DFT results

With r2SCAN meta-GGA, we obtain for TiIr (Cmmm) (-1.5% biaxial strain in the (001) plane) a distance from Ir to its farthest first-shell neighbor of 3.046 angstrom and a strain perpendicular to the (001) plane of 1.026 %.